formula & space group & method & result \\
\hline
Hf3BeN & Cmcm & DFT (r2SCAN) & volume of the conventional unit cell 307.6 Å³; number of atoms in the cell 20 \\
SrCa₃Ru₄P₄ & I4mm, no. 107 & optB88-vdW & volume of the conventional unit cell 515.4 Å³; number of atoms in the cell 24; volume per atom 21.47 Å³ \\
gallium(III) oxide & C2/m, no. 12 & DFT (r2SCAN) & volume of the conventional unit cell (30 atoms) 333.9 Å³ \\
SnGeO₄ & I-4m2, no. 119 & vdW-DF-C09 & volume of the conventional unit cell 152.1 Å³; number of formula units Z 2 \\
AlB2N3 & Cm & DFT-PBE & volume of the conventional unit cell (Z = 2) 109.4 Å³; volume per atom 9.117 Å³ \\
CoSbTe & P2₁/c, no. 14 & r2SCAN+rVV10 & volume of the conventional unit cell 247.8 Å³; number of formula units Z 4 \\
Cu₂InN & R-3m, no. 166 & hybrid DFT (HSE06) & volume of the conventional unit cell (hexagonal axes, 12 atoms) 166.6 Å³ \\
Ag2P & Fm-3m & hybrid DFT (HSE06) & volume of the conventional unit cell 223.6 Å³; number of atoms in the cell 12 \\
Ba4Pt2AuZn & P-6m2 & DFT-PBEsol & volume of the conventional unit cell (Z = 1) 297.9 Å³ \\
Fe₇Co₂Al₃ & Cm, no. 8 & DFT-PBEsol & volume of the conventional unit cell (24 atoms) 270.0 Å³ \\
CuAu-type NiPt & - & OFR2 & volume of the conventional unit cell 25.82 Å³; number of formula units Z 1; volume per atom 12.91 Å³ \\
Y₂SiWO₈ & I-4, no. 82 & DFT (r2SCAN) & volume of the conventional unit cell (24 atoms) 279.6 Å³; volume per atom 11.65 Å³ \\
HfNb3Sn2 & Amm2 & hybrid DFT (HSE06) & volume of the conventional unit cell (12 atoms) 234.4 Å³; volume per atom 19.53 Å³ \\
CuAl2-type Ta2Ni & I4/mcm & EAM (force field) & volume of the conventional unit cell 185.2 Å³; number of formula units Z 4 \\
hcp scandium & - & PET-OMat-S (machine-learned potential) & volume of the conventional unit cell (2 atoms) 49.34 Å³ \\
Rb₂PtSe₂ & Immm, no. 71 & r2SCAN+rVV10 & volume of the conventional unit cell (10 atoms) 335.6 Å³ \\